Lu$_2$CrTaO$_7$ (space group P4$_1$22) by r²SCAN+U => unit cell volume (44 atoms) 516.1 Å³, volume per atom 11.73 Å³
Sr$_2$Mn$_2$OSe$_2$F$_2$ (space group I4/mmm) by r2SCAN => unit cell volume (18 atoms) 323.5 Å³
Ba$_3$Np$_2$PuO$_9$ (space group C2/m) by r2SCAN => unit cell volume (30 atoms) 516.0 Å³
LaIr$_2$Al$_{10}$ (space group Cmcm) by r2SCAN => unit cell volume 857.0 Å³, number of formula units Z 4
NbSiC2 (space group P3m1) by optB86b-vdW => unit cell volume (Z = 3) 146.8 Å³
Pb$_4$SnSTe$_4$ (space group I4mm) by PET-OMat-S (machine-learned potential) => unit cell volume (Z = 2) 674.3 Å³
ZrSnGe (space group Fdd2) by r2SCAN => unit cell volume (Z = 8) 491.0 Å³, volume per atom 20.46 Å³
Cs$_6$PdTa$_4$Cl$_4$F$_{24}$ (space group P$\bar{1}$) by r²SCAN+rVV10 => unit cell volume 800.7 Å³, number of formula units Z 1
In3Al2P3As2 (space group R3m) by r²SCAN+D3(BJ) => unit cell volume (hexagonal axes, 30 atoms) 728.1 Å³
bcc titanium by r2SCAN => unit cell volume (2 atoms) 34.40 Å³
ordered ZnS$_{0.8}$Te$_{0.2}$ (space group I$\bar{4}$m2) by PBEsol+D3 => unit cell volume 413.2 Å³, number of atoms in the cell 20, volume per atom 20.66 Å³
HfZrSnSe$_6$ (space group P3m1) by PET-OMat-S (machine-learned potential) => unit cell volume (9 atoms) 229.4 Å³
TiAgInSn (space group Pmmm) by r²SCAN+SOC => unit cell volume 78.14 Å³, number of atoms in the cell 4, volume per atom 19.53 Å³
PdTeO$_3$ (space group P2$_1$/m) by r²SCAN+rVV10 => unit cell volume (Z = 2) 151.3 Å³
ordered Cd$_{0.5}$Zn$_{0.5}$Te (space group R$\bar{3}$m) by PET-OMAD-S (machine-learned potential) => unit cell volume (hexagonal axes) 296.8 Å³, number of atoms in the cell 12
Ga$_2$Al$_3$ (space group Immm) by PBEsol => unit cell volume 166.0 Å³, number of formula units Z 2
Tl (space group P63/mmc) by HSEsol => unit cell volume (2 atoms) 56.92 Å³, volume per atom 28.46 Å³
CsKUBr$_6$ (space group F$\bar{4}$3m) by PBEsol => unit cell volume 1288 Å³, number of formula units Z 4, volume per atom 35.79 Å³
rock-salt vanadium carbide (space group Fm$\bar{3}$m) by PBE => unit cell volume (Z = 4) 72.43 Å³
L12 MnPd3 (space group Pm-3m) by r2SCAN => unit cell volume 59.52 Å³, number of formula units Z 1
TlPbGaCl$_6$ (space group P3) by PET-MAD-S 1.6 (machine-learned potential) => unit cell volume 242.4 Å³, number of atoms in the cell 9
Y$_8$C$_2$BiPb$_3$ (space group Amm2) by PBEsol => unit cell volume (Z = 2) 721.5 Å³
Zn4STe2Se (space group Pmm2) by RPBE => unit cell volume 218.9 Å³, number of atoms in the cell 8
Co$_4$Ni$_5$ (space group I4/mmm) by r2SCAN => unit cell volume 190.6 Å³, number of formula units Z 2, volume per atom 10.59 Å³
SnPbSe2 (space group Pmn21) by rev-vdW-DF2 => unit cell volume 226.4 Å³, number of formula units Z 2, volume per atom 28.30 Å³
cesium silver indium chloride double perovskite (space group Fm$\bar{3}$m) by PBEsol => unit cell volume (40 atoms) 1120 Å³
RuRh$_2$Co (space group R$\bar{3}$m) by PBEsol => unit cell volume (hexagonal axes, Z = 3) 154.0 Å³
Ti$_3$AlC (space group R$\bar{3}$m) by r2SCAN => unit cell volume (hexagonal axes, 15 atoms) 217.6 Å³
hafnium silicate (space group Pmma) by SevenNet-l3i5 (machine-learned potential) => unit cell volume 276.8 Å³, number of formula units Z 2
NiAs-type magnesium telluride by HSEsol => unit cell volume (Z = 2) 102.3 Å³
SrSWO$_6$ (space group P3) by optB88-vdW => unit cell volume 129.2 Å³, number of atoms in the cell 9
LiSrLuTe$_3$ (space group Cmcm) by r²SCAN+rVV10 => unit cell volume (Z = 4) 709.0 Å³, volume per atom 29.54 Å³